S4TaTi (space group #12) / r2SCAN+rVV10 / cell volume V 232.7 Å³ / number of atoms in the cell 12
ordered Mg0.5Cd0.5Se (space group #160) / HSE06 / unit-cell volume (hexagonal axes) 331.5 Å³ / number of atoms in the cell 12
AgAl2NbCo8 (space group P3m1) / PBEsol / unit-cell volume 143.5 Å³ / number of formula units Z 1
TaRuRhAl (space group I-4m2) / PET-OMAD-S (machine-learned potential) / unit cell volume 115.7 Å³ / number of atoms in the cell 8 / volume per atom 14.47 Å³
Ge4Ni4Zr3 (space group #71) / PBEsol / unit cell volume (Z = 2) 323.3 Å³
Cu3Ni2Pd2Ti (space group #99) / PET-OMat-S (machine-learned potential) / volume of the unit cell (Z = 1) 102.6 Å³
PbGe15 (space group P3m1) / LDA / unit-cell volume (16 atoms) 363.5 Å³
CoCu (space group R-3m) / PET-OMat-S (machine-learned potential) / cell volume (hexagonal axes) 67.86 Å³ / number of formula units Z 3